First-principles data

Within DFT (r2SCAN), RhSnSb in P21/c, #14 is found to have a unit cell volume (Z = 4) of 260.6 Å³.

LiY(CN2)2 in Pbcn, #60 was studied in r2SCAN+rVV10, where its cell volume (32 atoms) equals 408.3 Å³.

Within GFN1-xTB (tight binding), In5PAs4 in I-4, #82 is found to have a volume of the unit cell of 555.0 Å³ and a number of formula units Z of 2.

Ru2Co2CuAl5 in P4/mmm was studied in DFT (r2SCAN), where its volume of the conventional unit cell (Z = 1) equals 124.7 Å³.

Within vdW-DF3-opt2, Be2Cd2S3Te in R3m, #160 is found to have a unit-cell volume (hexagonal axes) of 523.8 Å³ and a number of formula units Z of 3.

RbCdAsF6 in P312, #149 was studied in DFT (r2SCAN), where its cell volume equals 171.7 Å³ and its number of atoms in the cell equals 9.

ZnAlBO4 in I-4, #82 was studied in DFT (r2SCAN), where its conventional cell volume (Z = 2) equals 141.5 Å³.

BaSrBe4N4 in P4/nbm, #125 was studied in r2SCAN+rVV10, where its cell volume equals 250.6 Å³ and its number of atoms in the cell equals 20.